DFT results

Formula & Space group & Theory & Remark & Result \\
\hline
YCo$_{2}$GaC & Cmcm & PBEsol & - & modulus of rigidity 73 GPa; tensile modulus 190 GPa \\
amorphous 71SiO$_{2}$-14.8P$_{2}$O$_{5}$-14.2Al$_{2}$O$_{3}$ (mol%) & - & r²SCAN+rVV10 & a learned potential made the glass; this method failed its lab check; its conductivities tend to be low & 600 K thermal conductivity by the Allen-Feldman (AF) method 0.971 W m-1 K-1 \\